First-principles data

* BaFe2(P2O7)F2 [Pmmn]: r2SCAN+U shifted to the HSE06 gap photon energy at which the direct absorption coefficient reaches 1 μm⁻¹ 4.26 eV, calculated absorption edge offset above E_g 0.11 eV, photon energy at which the direct absorption coefficient reaches 10 μm⁻¹ 7.17 eV, optical absorption coefficient for vertical transitions at a wavelength of 589 nm 0.00 per μm, ideal solar cell efficiency for a 0.5 μm thick absorber with direct absorption only 0.0 %
* C2H4N4 [Cc]: r2SCAN+rVV10 E_form 0.03 eV per atom
* K3Pu2TiS6 [C2/m]: DFT-r2SCAN magnetic moment per atom 0.92 μ_B/atom
* P4/mmm TiAl(110) on P63/mmc LaSeF(10-10): r2SCAN+rVV10 minimum interfacial distance 1.98 angstrom, dipole-induced potential shift at the interface 0.47 eV
* Sr2Ca [I4/mmm], (110) surface, 8.7 Å film: r2SCAN+D4 workfunction 2.57 eV
* SrLaPt2In4 [Amm2]: DFT-r2SCAN ε_2^inter(0.5 eV) 55, ε_2^inter(0.75 eV) 40, ε_2^inter(1 eV) 26, ε_2^inter(1.25 eV) 23, ε_2^inter(1.5 eV) 22, ε_2^inter(2 eV) 18
* GeSi5 [I-4m2]: DFT-r2SCAN calculated lowest direct bandgap 0.791 eV
* Tl2CuUBr8 [P2/m]: r2SCAN+U calculated minimum direct band gap 0.27 eV, calculated band gap in the presence of spin-orbit coupling 0.28 eV